Simulation summary

formula  space group  functional  result
CsHf4Ti2Si10Te2  P-4m2  r2SCAN+rVV10  total spin moment 0.00 μB per formula unit
Na2MnTeO6  P-31c  DFT-r2SCAN  net moment 0.00 μB per formula unit